According to DFT-PBE, Co2NiPt (space group I4/mmm, #139) has a volume of the conventional unit cell (8 atoms) of 97.88 Å³ and a volume per atom of 12.23 Å³.

According to DFT (r2SCAN), Mg2Pd5ZnB2 (space group P4/mbm, #127) has a conventional cell volume (20 atoms) of 268.2 Å³ and a volume per atom of 13.41 Å³.

According to DFT-PBEsol, Cd4Te2SeS (space group P-42m, #111) has a cell volume of 239.1 Å³ and a number of formula units Z of 1.

According to HSE06+D3, RbNaSnSbBr (space group R3m, #160) has a cell volume V (hexagonal axes, 15 atoms) of 480.9 Å³.

At the DFT-PBEsol level, Sc6N3SO2 (space group C2/m, #12) shows a unit cell volume of 287.6 Å³ and a number of formula units Z of 2.

At the SevenNet-0+D3(BJ) (machine-learned potential) level, normal spinel CoGa2O4 shows a unit-cell volume (56 atoms) of 596.1 Å³.

At the DFT (r2SCAN) level, Cu6RuO8 (space group P-1, #2) shows a unit cell volume of 167.6 Å³ and a number of formula units Z of 1.

At the WC level, ordered Hf0.5Zr0.5O2 (space group Pban, #50) shows a volume of the conventional unit cell (12 atoms) of 132.1 Å³.

According to r2SCAN+rVV10, Cs3Tm3PaS8 (space group R-3m, #166) has a unit cell volume (hexagonal axes) of 1339 Å³ and a number of formula units Z of 3.

At the DFT (r2SCAN) level, Y5B (space group Pmmn) shows a unit cell volume of 1366 Å³, a number of atoms in the cell of 48 and a volume per atom of 28.46 Å³.

According to DFT (r2SCAN), W6Mo (space group R-3, #148) has a unit cell volume (hexagonal axes) of 332.8 Å³, a number of atoms in the cell of 21 and a volume per atom of 15.85 Å³.

At the DFT-PBE level, SrZnB2O5 (space group Pc) shows a cell volume of 235.8 Å³, a number of atoms in the cell of 18 and a volume per atom of 13.10 Å³.

At the PET-OMAD-S (machine-learned potential) level, CaMgAsBr (space group Pmm2) shows a unit cell volume of 126.7 Å³ and a number of atoms in the cell of 4.

At the DFT (r2SCAN) level, Ag3ZnGa (space group C2/m, #12) shows a volume of the conventional unit cell (Z = 4) of 348.8 Å³ and a volume per atom of 17.44 Å³.

According to DFT (r2SCAN), KCoH8 (space group I-4m2, #119) has a conventional cell volume of 196.2 Å³ and a number of atoms in the cell of 20.

At the r2SCANh level, Y18Cu6GeSi5S42 (space group R3) shows a volume of the unit cell (hexagonal axes, Z = 3) of 4344 Å³ and a volume per atom of 20.11 Å³.

According to DFT-PBEsol, Mg3N (space group R-3c, #167) has a volume of the unit cell (hexagonal axes, Z = 6) of 433.9 Å³ and a volume per atom of 18.08 Å³.

According to PET-MAD-S 1.6 (machine-learned potential), Cu3ZnAl2 (space group Imma, #74) has a unit cell volume of 305.4 Å³ and a number of atoms in the cell of 24.

At the DFT-PBE level, Ba4Al2TaNbO12 (space group I4/mmm, #139) shows a volume of the conventional unit cell of 525.7 Å³ and a number of atoms in the cell of 40.

At the DFT-PBEsol level, Na3Cu5O4 (space group Cm, #8) shows a unit-cell volume (24 atoms) of 328.3 Å³.

According to r2SCAN+rVV10, As2Se5 (space group Fdd2, #43) has a conventional cell volume of 1714 Å³ and a number of formula units Z of 8.

According to MACE-MPA-0 (machine-learned potential), SrSnO3 (space group P4/mbm) has a volume of the conventional unit cell of 137.2 Å³, a number of formula units Z of 2 and a volume per atom of 13.72 Å³.

According to PBE+D3(BJ), HfV4S5Se5 (space group P3m1, #156) has a unit cell volume (15 atoms) of 278.4 Å³.

At the rVV10 level, Ca2FeCo3Si4 (space group C222, #21) shows a volume of the unit cell (Z = 2) of 305.0 Å³.